Computed values

DyHf2Zr [Pmm2]
functional: DFT (PBEsol)
remark: another spin order may be lower
net moment: 4.79 μB per formula unit

orthorhombic InGe₃N₅ [P2₁2₁2₁, #19]
functional: DFT (r2SCAN)
net moment: 0.00 μB per formula unit

tetragonal ReGaGe [I4mm, #107]
functional: r2SCAN+rVV10
net moment: 0.00 μB per formula unit

orthorhombic FeAuO₃ [Pnma, #62]
functional: r2SCAN+U
net moment: 0.00 μB per formula unit

BC2P [Pna21]
functional: DFT (r2SCAN)
net moment: 0.00 μB per formula unit

orthorhombic LuAlO₃ [Pnma, #62]
functional: hybrid DFT (HSE06)
net moment: 0.00 μB per formula unit

monoclinic Sr₃SbAs [P2₁/c, #14]
functional: r2SCAN+rVV10
net moment: 0.00 μB per formula unit

tetragonal CrPd₄ [I4/m, #87]
functional: DFT (LDA)
remark: not the ground state
net moment: 2.49 μB per formula unit